We ran r2SCAN+D4 on Ga2SeS (space group P-3m1) and found that its density is 4.50 g/cm³ and its energy above competing phases is 11 meV/atom.